According to r2SCAN+rVV10, orthorhombic caesium lead bromide (remark: without LO-TO splitting) has a highest phonon wavenumber at q = 0 (without LO–TO splitting) of 157 cm⁻¹. At the r2SCAN level, Ni3AuAs8 (space group R-3) shows a calculated band gap of 0.00 eV. According to r2SCAN+D4, a neutral Te vacancy (site 1 of 2) in Cd4HgS3Te2 (space group Cm) (30-atom cell, from the pure elements) has a defect formation energy of 2.10 eV. According to r2SCAN+rVV10, trigonal La₂O₃(0001)/Ag₂BaS₂(0001) has an interfacial work of separation of 0.57 J/m2, a minimum atom–atom distance between film and substrate of 2.51 angstrom and an interfacial dipole shift of -0.48 eV. According to r2SCAN shifted to the HSE06 gap, In₂MgO₆Sn (space group R3, #146) has an index of refraction at 589 nm for light polarized perpendicular to the c-axis of 1.99 and a nc(589 nm) of 1.95. According to r2SCAN+rVV10, AgBiS₈Y₄ (space group R3m, #160) has an elastic stiffness C11 of 89.9 GPa, an elastic stiffness C12 of 49.7 GPa, an elastic stiffness C13 of 48.9 GPa, an elastic stiffness C33 of 98.0 GPa, an elastic stiffness C44 of 13.6 GPa and an elastic stiffness C14 of 4.3 GPa. According to r2SCAN+rVV10 with HSE06 band edges, Fm-3m ScN(100) on P42/mnm NiF2(110) has a valence band offset ΔEv (positive if lower in the substrate) of 3.80 eV and a conduction band offset ΔEc (positive if lower in the substrate) of -1.27 eV. At the r2SCAN+rVV10 with HSE06 band edges level, an Y self-interstitial in diyttrium triselenide (Y₂Se₃) (space group Fddd, #70) (remark: further charges may be stable) shows a (3+/2+) defect level above the top of the valence band of 1.78 eV, a (3+/2+) defect level below the bottom of the conduction band of 0.29 eV, a (2+/+) defect level above the top of the valence band of 1.98 eV, a (2+/+) defect level below the bottom of the conduction band of 0.10 eV, a (+/0) defect level above the top of the valence band of 2.05 eV and a (+/0) defect level below the bottom of the conduction band of 0.03 eV. At the MACE-MPA-0 (machine-learned potential) level, MnNbTa (space group P3m1, #156) shows a polycrystalline shear modulus in the Voigt-Reuss-Hill approximation of 50.74 GPa, an E_Hill of 139.7 GPa, an elastic stiffness constant C11 of 231.7 GPa, an elastic stiffness constant C12 of 165.2 GPa, an elastic stiffness constant C13 of 158.1 GPa and an elastic stiffness constant C33 of 272.7 GPa. At the HSE06 level, BiAl2O3F3 (space group P63cm) shows a calculated band gap of 6.22 eV. At the r2SCAN+rVV10 level, AgGaSTe (space group Cc, #9) shows a shear modulus G of 18 GPa and a tensile modulus of 49 GPa. According to r2SCAN+rVV10, Br₃ScY (space group C2/m, #12) has a mh* (∥ b) of 5.6 m₀, a hole effective mass mh* at 4° from the (100) normal of 17 m₀ and a hole effective mass mh* at 4° from [001] of 27 m₀. At the PBEsol+U level, La2Au4AgSn3 (space group P-4m2) shows a DOS near EF (about ±0.2 eV) of 0.520 states/eV per atom. At the r2SCAN level, Hf₂Rh₃Ti (space group Immm, #71) shows a Hf 5d projected DOS at the Fermi level (states/eV per Hf atom) of 0.48, a Ti 3d projected DOS at the Fermi level (states/eV per Ti atom) of 0.58 and a Rh 4d projected DOS at the Fermi level (states/eV per Rh atom) of 0.18. At the HSE03 level, Ce₂Cl₅O₂ (space group Cmmm, #65) shows a DOS near EF (about ±0.2 eV) of 0.539 states/eV per atom. According to r2SCAN, C₂PdRb₂ (space group P3̄m1, #164) (at 300 K) has an a-axis lattice thermal conductivity of a single 100 nm grain of 1.4 W/m·K and an intragrain lattice thermal conductivity along b for a grain size of 100 nm of 1.4 W/m·K.